Simulation summary

Calculations on Rb4CaPu3O8 [R-3m] with r2SCAN+U yield a 4p orbital population per Rb atom (occupied states) of 5.9, a Rb 4p-band center vs. E_F (occupied states) of -12.78 eV, a 6d orbital population per Pu atom (occupied states) of 1.3, a Pu 6d-band center vs. E_F (occupied states) of -4.44 eV, a 5f orbital population per Pu atom (occupied states) of 5.1 and a Pu 5f-band center vs. E_F (occupied states) of -1.57 eV. Calculations on C17H8Br2O3 [C2/c] with r2SCAN+rVV10 yield a 2p orbital population per C atom (occupied states) of 2.6, a C 2p-band center vs. VBM (occupied states) of -4.95 eV, a 1s orbital population per H atom (occupied states) of 0.7, a H 1s-band center vs. VBM (occupied states) of -6.14 eV, a 2p orbital population per O atom (occupied states) of 4.3 and an O 2p-band center vs. VBM (occupied states) of -4.67 eV. Calculations on orthorhombic RbSeH·H2O [Cmc2_1, orthorhombic] with r2SCAN+rVV10 yield a 4p orbital population per Rb atom (occupied states) of 6.0, a Rb 4p-band center vs. VBM (occupied states) of -10.24 eV, a 2p orbital population per O atom (occupied states) of 5.0, an O 2p-band center vs. VBM (occupied states) of -4.66 eV, a 1s orbital population per H atom (occupied states) of 0.5 and a H 1s-band center vs. VBM (occupied states) of -5.90 eV. Calculations on AuPS4 [P-1] with r2SCAN+rVV10 yield a 5d orbital population per Au atom (occupied states) of 9.1, an Au 5d-band center vs. VBM (occupied states) of -4.65 eV, a 3p orbital population per P atom (occupied states) of 2.8, a 3p orbital population per S atom (occupied states) of 4.5 and a S 3p-band center vs. VBM (occupied states) of -3.00 eV. With DFT (r2SCAN), we obtain for monoclinic Ag2Au6Sn [C2/m, monoclinic] a 4d orbital population per Ag atom (occupied states) of 9.9, an Ag 4d-band center vs. E_F (occupied states) of -4.75 eV, a 5d orbital population per Au atom (occupied states) of 9.8, an Au 5d-band center vs. E_F (occupied states) of -4.44 eV, a 5s orbital population per Sn atom (occupied states) of 1.7 and a Sn 5s-band center vs. E_F (occupied states) of -7.41 eV. Calculations on Sr2AlSbO6 [Fm-3m] with DFT (r2SCAN) yield a 2p orbital population per O atom (occupied states) of 5.2 and an O 2p-band center vs. VBM (occupied states) of -2.32 eV. With DFT (r2SCAN), we obtain for YCuOS [P4/nmm] a 4d orbital population per Y atom (occupied states) of 1.3, an Y 4d-band center vs. VBM (occupied states) of -4.26 eV, a 3d orbital population per Cu atom (occupied states) of 9.8, a Cu 3d-band center vs. VBM (occupied states) of -2.10 eV, a 2p orbital population per O atom (occupied states) of 4.9 and an O 2p-band center vs. VBM (occupied states) of -3.80 eV. Calculations on tetragonal Cu4Ge2Y [P4_2/mnm, tetragonal] with DFT (r2SCAN) yield a 4d orbital population per Y atom (occupied states) of 2.3, an Y 4d-band center vs. E_F (occupied states) of -2.74 eV, a 3d orbital population per Cu atom (occupied states) of 9.7, a Cu 3d-band center vs. E_F (occupied states) of -3.26 eV, a 4s orbital population per Ge atom (occupied states) of 1.4 and a Ge 4s-band center vs. E_F (occupied states) of -9.14 eV. Calculations on hexagonal ordered Ba0.5Ca0.5Te [P6_3/mmc, hexagonal] with r2SCAN+rVV10 yield a 5p orbital population per Ba atom (occupied states) of 6.0, a Ba 5p-band center vs. VBM (occupied states) of -13.07 eV, a 5s orbital population per Te atom (occupied states) of 1.9, a Te 5s-band center vs. VBM (occupied states) of -9.88 eV, a 5p orbital population per Te atom (occupied states) of 5.4 and a Te 5p-band center vs. VBM (occupied states) of -1.52 eV. Calculations on Ba4Ag3Au [Pmm2] with DFT (r2SCAN) yield a 5p orbital population per Ba atom (occupied states) of 6.0, a Ba 5p-band center vs. E_F (occupied states) of -14.44 eV, a 4d orbital population per Ag atom (occupied states) of 9.9, an Ag 4d-band center vs. E_F (occupied states) of -4.99 eV, a 5d orbital population per Au atom (occupied states) of 9.8 and an Au 5d-band center vs. E_F (occupied states) of -4.54 eV. Calculations on parapierrotite (S8Sb5Tl) with r2SCAN+rVV10 yield a 6s orbital population per Tl atom (occupied states) of 2.0, a Tl 6s-band center vs. VBM (occupied states) of -3.87 eV, a 6p orbital population per Tl atom (occupied states) of 0.9, a 5s orbital population per Sb atom (occupied states) of 1.8, a Sb 5s-band center vs. VBM (occupied states) of -8.13 eV and a 5p orbital population per Sb atom (occupied states) of 2.4. Calculations on monoclinic O4PTlZn [P2_1, monoclinic] with DFT (r2SCAN) yield a 3p orbital population per P atom (occupied states) of 1.1, a P 3p-band center vs. VBM (occupied states) of -5.23 eV, a 2p orbital population per O atom (occupied states) of 5.1 and an O 2p-band center vs. VBM (occupied states) of -2.97 eV. Calculations on hexagonal Bi2Se6Ta3 [P6_3/mcm, hexagonal] with r2SCAN+rVV10 yield a 6s orbital population per Bi atom (occupied states) of 1.9, a Bi 6s-band center vs. E_F (occupied states) of -11.01 eV, a 6p orbital population per Bi atom (occupied states) of 2.8, a Bi 6p-band center vs. E_F (occupied states) of -2.74 eV, a 5d orbital population per Ta atom (occupied states) of 4.0 and a Ta 5d-band center vs. E_F (occupied states) of -2.84 eV. With DFT (r2SCAN), we obtain for rhombohedral GaInO3 [R-3, rhombohedral] a 4p orbital population per Ga atom (occupied states) of 0.7, a Ga 4p-band center vs. VBM (occupied states) of -3.09 eV, a 2p orbital population per O atom (occupied states) of 4.9 and an O 2p-band center vs. VBM (occupied states) of -1.95 eV. Calculations on hexagonal Cm3CoAl3Ge2 [P-62m, hexagonal] with DFT (r2SCAN) yield a per-atom curium 6d orbital population (occupied states) of 2.4, a Cm 6d band centre vs. E_F (occupied states) of -2.88 eV, a per-atom curium 5f orbital population (occupied states) of 7.1, a Cm 5f band centre vs. E_F (occupied states) of -3.53 eV, a 3d orbital population per Co atom (occupied states) of 7.9 and a Co 3d-band center vs. E_F (occupied states) of -1.68 eV. With DFT (r2SCAN), we obtain for Heusler Ru2SnTi [Fm-3m, cubic] a 5p orbital population per Sn atom (occupied states) of 2.7 and a Sn 5p-band center vs. VBM (occupied states) of -4.72 eV. Calculations on orthorhombic Ba6Ga2Mg [Immm, orthorhombic] with DFT (r2SCAN) yield a 5p orbital population per Ba atom (occupied states) of 6.0, a Ba 5p-band center vs. E_F (occupied states) of -14.36 eV, a 4s orbital population per Ga atom (occupied states) of 1.6, a Ga 4s-band center vs. E_F (occupied states) of -5.40 eV, a 4p orbital population per Ga atom (occupied states) of 3.2 and a Ga 4p-band center vs. E_F (occupied states) of -0.83 eV. With DFT (r2SCAN), we obtain for hexagonal Ge2IrLa3Sn3 [P-62m, hexagonal] a 5d orbital population per La atom (occupied states) of 2.2, a La 5d-band center vs. E_F (occupied states) of -2.67 eV, a 4f orbital population per La atom (occupied states) of 0.2, a La 4f-band center vs. E_F (occupied states) of -1.83 eV, a 5d orbital population per Ir atom (occupied states) of 8.1 and an Ir 5d-band center vs. E_F (occupied states) of -2.96 eV. Calculations on cubic Ag3Mn4O12Sr [Im-3, cubic] with r2SCAN+U yield a 4d orbital population per Ag atom (occupied states) of 9.1, an Ag 4d-band center vs. E_F (occupied states) of -4.70 eV, a 3d orbital population per Mn atom (occupied states) of 4.9, a Mn 3d-band center vs. E_F (occupied states) of -4.44 eV, a 2p orbital population per O atom (occupied states) of 5.0 and an O 2p-band center vs. E_F (occupied states) of -3.90 eV. Calculations on cubic Rh2Cm2O7 [Fd-3m, cubic] with DFT (r2SCAN) yield a 2p orbital population per O atom (occupied states) of 4.8 and an O 2p-band center vs. E_F (occupied states) of -3.77 eV. With DFT (r2SCAN), we obtain for GdGaGe2O7 [P21/c] a 5d orbital population per Gd atom (occupied states) of 1.1, a Gd 5d-band center vs. VBM (occupied states) of -2.60 eV, a 4f orbital population per Gd atom (occupied states) of 7.1, a Gd 4f-band center vs. VBM (occupied states) of -2.23 eV, a 4s orbital population per Ga atom (occupied states) of 0.5 and a Ga 4s-band center vs. VBM (occupied states) of -5.93 eV. With DFT (r2SCAN), we obtain for Ti6FeIn2 [Amm2] a 5p orbital population per In atom (occupied states) of 2.7 and an In 5p-band center vs. E_F (occupied states) of -2.25 eV. With DFT (r2SCAN), we obtain for triclinic ordered YSe1.75S0.25 [P1, triclinic] a 4d orbital population per Y atom (occupied states) of 1.8, a 4p orbital population per Se atom (occupied states) of 4.5, a Se 4p-band center vs. VBM (occupied states) of -3.50 eV, a 3p orbital population per S atom (occupied states) of 4.8 and a S 3p-band center vs. VBM (occupied states) of -3.30 eV. Calculations on monoclinic Cs2NpPuSe4 [P2/m, monoclinic] with r2SCAN+rVV10 yield a 5p orbital population per Cs atom (occupied states) of 6.0, a Cs 5p-band center vs. VBM (occupied states) of -9.58 eV, a 6d orbital population per Np atom (occupied states) of 1.9, a 5f orbital population per Np atom (occupied states) of 4.2, a Np 5f-band center vs. VBM (occupied states) of -0.71 eV and a 6d orbital population per Pu atom (occupied states) of 2.0.